Ba<sub>2</sub>ScBiZr<sub>2</sub>O<sub>9</sub> (#65) by LDA → conduction-band effective mass 0.68 m_e
CsK<sub>2</sub>BS<sub>3</sub> (#59) by r2SCAN+rVV10 → conduction-band effective mass 0.52 m_e